Simulation summary

Task: estimate the r2SCAN+rVV10 result for SrCa<sub>5</sub>Se<sub>6</sub> (C2/m).
Answer: isochoric heat capacity (50 K) 94 J/(mol K), isochoric heat capacity (100 K) 206 J/(mol K), isochoric heat capacity (200 K) 270 J/(mol K), isochoric heat capacity (298 K) 286 J/(mol K), isochoric heat capacity (600 K) 296 J/(mol K) and isochoric heat capacity (1000 K) 298 J/(mol K)

Q: What does PBEsol+DMFT give for Ti5C4 (I4/m)?
A: The electronic heat capacity coefficient γ is 6.201 mJ/(mol K²).